r2SCAN+rVV10 run on In(101) on a SrHfO3(001) substrate (remark: this method failed a lab check: work of separation) finished: W_sep = 0.744 J m⁻²
r2SCAN+rVV10 run on GeS(100) on a hexagonal BN(0001) substrate finished: W_sep = 0.34 J m⁻², d_min (film–substrate) = 3.33 Å, interface dipole (ID) = 0.29 eV
r2SCAN+rVV10 run on cubic CdS(110) on a Zn3P2(100) substrate, coincidence cell 2 finished: W_sep = 1.33 J m⁻², d_min (film–substrate) = 2.30 Å, interface dipole (ID) = -0.0171 eV
r2SCAN+rVV10 run on Ru(0001) on Ga2O3(100) (β-gallia structure) (remark: this method failed a lab check: a work of adhesion's change between two substrates) finished: W_sep = 1.00 J m⁻², work of adhesion (lesser of the work of separation and twice the metal surface energy) = 1.00 J m⁻², Young contact angle θY = 134 °